We ran DFT (r2SCAN) on Au2Zn [I4/mmm] and found that its ρλ figure of merit along the worst transport axis is 9.60 ×10⁻¹⁶ Ω m².
When Zr6WIr5 [Immm] is calculated with DFT (r2SCAN), the ρλ figure of merit along the worst transport axis is 12.6 ×10⁻¹⁶ Ω m².
We ran DFT (r2SCAN) on Zr2Rh2Zn [Immm] and found that its ρλ figure of merit along the worst transport axis is 15.7 ×10⁻¹⁶ Ω m².
We ran DFT (r2SCAN) on PtAu6Zn [I4/mmm] and found that its ρλ figure of merit along the worst transport axis is 11.4 ×10⁻¹⁶ Ω m².
We ran DFT (r2SCAN) on Pd2InSi [P2_1/c] and found that its ρλ figure of merit along the worst transport axis is 31.3 ×10⁻¹⁶ Ω m².
We ran DFT (r2SCAN) on CaIr6Si4 [P-6m2] and found that its ρλ figure of merit along the worst transport axis is 22.7 ×10⁻¹⁶ Ω m².
We ran DFT (r2SCAN) on LaRhSi2 [Pnma] and found that its ρλ figure of merit along the worst transport axis is 58.9 ×10⁻¹⁶ Ω m².
We ran DFT (r2SCAN) on CaNiZn [Imma] and found that its ρλ figure of merit along the worst transport axis is 16.9 ×10⁻¹⁶ Ω m².
When SrPt2ZnAl [I-4m2] is calculated with DFT (r2SCAN), the ρλ figure of merit along the worst transport axis is 15.6 ×10⁻¹⁶ Ω m².
When ScHf2Pd3 [Imma] is calculated with DFT (r2SCAN), the ρλ figure of merit along the worst transport axis is 17.1 ×10⁻¹⁶ Ω m².
We ran DFT (r2SCAN) on Zr2Rh [I4/mcm] and found that its ρλ figure of merit along the worst transport axis is 12.4 ×10⁻¹⁶ Ω m².
When Ni12CuGa3 [P4/mmm] is calculated with DFT (r2SCAN), the ρλ figure of merit along the worst transport axis is 18.0 ×10⁻¹⁶ Ω m² and the spin polarization of the current is 35 %.
We ran DFT (r2SCAN) on Ti2VC2 [Cmcm] and found that its ρλ figure of merit along the worst transport axis is 21.3 ×10⁻¹⁶ Ω m².
We ran DFT (r2SCAN) on Ni5Rh6Ir [Cmmm] and found that its ρλ figure of merit along the worst transport axis is 8.07 ×10⁻¹⁶ Ω m² and its spin polarization of the current is -14 %.
We ran DFT (r2SCAN) on Pd2AuGa4 [C2/m] and found that its ρλ figure of merit along the worst transport axis is 19.7 ×10⁻¹⁶ Ω m².
We ran DFT (r2SCAN) on VNiAl2 [P4/mmm] and found that its ρλ figure of merit along the worst transport axis is 18.1 ×10⁻¹⁶ Ω m².
When Ta3Nb8 [C2/m] is calculated with DFT (r2SCAN), the ρλ figure of merit along the worst transport axis is 5.79 ×10⁻¹⁶ Ω m².
When MgPdPt [Pnma] is calculated with DFT (r2SCAN), the ρλ figure of merit along the worst transport axis is 18.9 ×10⁻¹⁶ Ω m².
When Zr2TiNiPd3As4 [Pm] is calculated with DFT (r2SCAN), the ρλ figure of merit along the worst transport axis is 315 ×10⁻¹⁶ Ω m².
When Zr3CoN [Cmcm] is calculated with DFT (r2SCAN), the ρλ figure of merit along the worst transport axis is 32.6 ×10⁻¹⁶ Ω m² and the spin polarization of the current is 22 %.
We ran DFT (r2SCAN) on Ca2CuZn4Si3 [P-4m2] and found that its ρλ figure of merit along the worst transport axis is 47.9 ×10⁻¹⁶ Ω m².
When CrV3S6 [P6_322] is calculated with DFT (r2SCAN), the ρλ figure of merit along the worst transport axis is 365 ×10⁻¹⁶ Ω m² and the spin polarization of the current is 1 %.
We ran DFT (r2SCAN) on HfRhCu2 [I4/mmm] and found that its ρλ figure of merit along the worst transport axis is 20.3 ×10⁻¹⁶ Ω m².
When ZrTa2Mn3 [P4/mmm] is calculated with DFT (r2SCAN), the ρλ figure of merit along the worst transport axis is 14.6 ×10⁻¹⁶ Ω m² and the spin polarization of the current is -1 %.